Formula	Space group	Theory	Remark	Result	experiment
MgMnRh₂	#123	r2SCAN	-	energy above the hull (EAH) 0.0 meV per atom; cohesion energy 4.42 eV/atom; electronic density of states at the Fermi level N(EF) 0.59 per eV per atom; bare electronic specific heat coefficient γ 5.60 mJ/(mol K²); density ρ 8.29 g/cm3	-
C49 TiSi₂	#63	r2SCAN	-	energy above the hull (EAH) 0.0 meV per atom; cohesion energy 5.22 eV/atom; electronic density of states at the Fermi level N(EF) 0.24 per eV per atom; bare electronic specific heat coefficient γ 1.71 mJ/(mol K²); density ρ 4.07 g/cm3	density = 3.85 g/cm³ (C49, X-ray); TiSi2 (face-centred orthorhombic, Fddd): Sommerfeld coefficient = 3.36 mJ/(mol K²) (single crystal, low-temperature heat capacity)
Ca₃Mg₄Ag₄	#71	r2SCAN	-	energy above the hull (EAH) 29 meV per atom; cohesion energy 2.46 eV/atom; electronic density of states at the Fermi level N(EF) 0.49 per eV per atom; bare electronic specific heat coefficient γ 12.8 mJ/(mol K²); density ρ 4.05 g/cm3	-
LaFeRuGe2	I-4m2	r2SCAN	-	energy above the hull (EAH) 51 meV per atom; cohesion energy 5.09 eV/atom; electronic density of states at the Fermi level N(EF) 0.50 per eV per atom; bare electronic specific heat coefficient γ 5.85 mJ/(mol K²); density ρ 7.94 g/cm3	-
SnS	#186	r²SCAN+rVV10	-	energy above the hull (EAH) 108 meV per atom; cohesion energy 3.69 eV/atom; electronic density of states at the Fermi level N(EF) 0.02 per eV per atom; bare electronic specific heat coefficient γ 0.12 mJ/(mol K²); density ρ 4.61 g/cm3; energy of formation including the spin-orbit interaction -0.405 eV/atom	SnS (Pnma): cohesive energy = 682 kJ/mol (heats of formation), formation enthalpy = -24 kcal/mol (298 K); SnS (orthorhombic, Pnma): density = 5.22 g/cm³ (298 K)
TaFe	#166	r2SCAN	-	energy above the hull (EAH) 1 meV per atom; cohesion energy 6.40 eV/atom; electronic density of states at the Fermi level N(EF) 0.77 per eV per atom; bare electronic specific heat coefficient γ 3.64 mJ/(mol K²); density ρ 13.51 g/cm3; energy of formation including the spin-orbit interaction -0.097 eV/atom	-
La₂Ir₃Si	#166	r2SCAN	-	energy above the hull (EAH) 109 meV per atom; cohesion energy 6.52 eV/atom; electronic density of states at the Fermi level N(EF) 0.54 per eV per atom; bare electronic specific heat coefficient γ 7.68 mJ/(mol K²); density ρ 13.06 g/cm3; energy of formation including the spin-orbit interaction -0.855 eV/atom	-
SrSn₂Bi	#123	r²SCAN+rVV10	-	energy above the hull (EAH) 78 meV per atom; cohesion energy 3.29 eV/atom; electronic density of states at the Fermi level N(EF) 0.63 per eV per atom; bare electronic specific heat coefficient γ 5.96 mJ/(mol K²); density ρ 7.55 g/cm3; energy of formation including the spin-orbit interaction -0.440 eV/atom	-
SnTe₂	#186	r²SCAN+rVV10	-	energy above the hull (EAH) 43 meV per atom; cohesion energy 2.98 eV/atom; electronic density of states at the Fermi level N(EF) 0.29 per eV per atom; bare electronic specific heat coefficient γ 2.07 mJ/(mol K²); density ρ 6.53 g/cm3; energy of formation including the spin-orbit interaction -0.157 eV/atom	-
CsK2Cu2Cl7	I4/mmm	r²SCAN+rVV10	-	energy above the hull (EAH) 23 meV per atom; cohesion energy 3.24 eV/atom; electronic density of states at the Fermi level N(EF) 0.20 per eV per atom; bare electronic specific heat coefficient γ 5.8 mJ/(mol K²); density ρ 3.31 g/cm3	-
Zr₄CoRu₃	#123	r2SCAN	-	energy above the hull (EAH) 7 meV per atom; cohesion energy 6.41 eV/atom; electronic density of states at the Fermi level N(EF) 0.38 per eV per atom; bare electronic specific heat coefficient γ 7.20 mJ/(mol K²); density ρ 8.80 g/cm3	-
Ca₃PdAg₂	#65	r2SCAN	-	energy above the hull (EAH) 28 meV per atom; cohesion energy 3.09 eV/atom; electronic density of states at the Fermi level N(EF) 0.56 per eV per atom; bare electronic specific heat coefficient γ 7.92 mJ/(mol K²); density ρ 5.14 g/cm3	-
La₂Mg₄CoCu	#38	r2SCAN	-	energy above the hull (EAH) 53 meV per atom; cohesion energy 3.00 eV/atom; electronic density of states at the Fermi level N(EF) 0.52 per eV per atom; bare electronic specific heat coefficient γ 9.76 mJ/(mol K²); density ρ 4.50 g/cm3	-
Ho₃Pt₂Ga₉	#71	r2SCAN	4f levels left out	energy above the hull (EAH) 15 meV per atom; electronic density of states at the Fermi level N(EF) 0.27 per eV per atom; bare electronic specific heat coefficient γ 9.0 mJ/(mol K²); density ρ 9.95 g/cm3; energy of formation including the spin-orbit interaction -0.749 eV/atom	-
Y5Ni	C2/m	r2SCAN	-	energy above the hull (EAH) 90 meV per atom; cohesion energy 4.26 eV/atom; electronic density of states at the Fermi level N(EF) 0.83 per eV per atom; bare electronic specific heat coefficient γ 11.64 mJ/(mol K²); density ρ 4.83 g/cm3	-
Ti₂VB₄	#71	r2SCAN	-	energy above the hull (EAH) 101 meV per atom; cohesion energy 6.44 eV/atom; electronic density of states at the Fermi level N(EF) 0.35 per eV per atom; bare electronic specific heat coefficient γ 5.88 mJ/(mol K²); density ρ 4.85 g/cm3	-
Ti₃V₂B₆	#65	r2SCAN	-	energy above the hull (EAH) 11 meV per atom; cohesion energy 6.46 eV/atom; electronic density of states at the Fermi level N(EF) 0.40 per eV per atom; bare electronic specific heat coefficient γ 10.3 mJ/(mol K²); density ρ 4.98 g/cm3	-
Yb₂Ge	#62	r2SCAN	-	energy above the hull (EAH) 0.0 meV per atom; cohesion energy 3.37 eV/atom; electronic density of states at the Fermi level N(EF) 0.42 per eV per atom; bare electronic specific heat coefficient γ 3.00 mJ/(mol K²); density ρ 9.01 g/cm3; energy of formation including the spin-orbit interaction -0.721 eV/atom	-
La2MgSb2	P4/mbm	r²SCAN+rVV10	-	energy above the hull (EAH) 110 meV per atom; cohesion energy 4.28 eV/atom; electronic density of states at the Fermi level N(EF) 0.14 per eV per atom; bare electronic specific heat coefficient γ 1.60 mJ/(mol K²); density ρ 6.00 g/cm3; energy of formation including the spin-orbit interaction -1.108 eV/atom	-
Mg4Al3	P63/m	r2SCAN	-	energy above the hull (EAH) 59 meV per atom; cohesion energy 2.48 eV/atom; electronic density of states at the Fermi level N(EF) 0.45 per eV per atom; bare electronic specific heat coefficient γ 7.42 mJ/(mol K²); density ρ 2.18 g/cm3	Mg4Al3 (phase not stated): density = 2.15 g/cm³
RhPd₄Pt₁₅	#123	r2SCAN	-	energy above the hull (EAH) 3 meV per atom; cohesion energy 5.38 eV/atom; electronic density of states at the Fermi level N(EF) 1.51 per eV per atom; bare electronic specific heat coefficient γ 71.2 mJ/(mol K²); density ρ 18.94 g/cm3; energy of formation including the spin-orbit interaction -0.033 eV/atom	-
Sc₂TaPt₉	#123	r2SCAN	-	energy above the hull (EAH) 0.0 meV per atom; cohesion energy 6.62 eV/atom; electronic density of states at the Fermi level N(EF) 0.32 per eV per atom; bare electronic specific heat coefficient γ 9.0 mJ/(mol K²); density ρ 17.84 g/cm3; energy of formation including the spin-orbit interaction -0.996 eV/atom	-
ZrTi2Pd4Sb4	Pm	r2SCAN	-	energy above the hull (EAH) 85 meV per atom; cohesion energy 4.42 eV/atom; electronic density of states at the Fermi level N(EF) 0.23 per eV per atom; bare electronic specific heat coefficient γ 6.1 mJ/(mol K²); density ρ 8.32 g/cm3; energy of formation including the spin-orbit interaction -0.626 eV/atom	-
MgNi₂In₂	#59	r2SCAN	-	energy above the hull (EAH) 42 meV per atom; cohesion energy 3.34 eV/atom; electronic density of states at the Fermi level N(EF) 0.51 per eV per atom; bare electronic specific heat coefficient γ 6.00 mJ/(mol K²); density ρ 7.16 g/cm3	-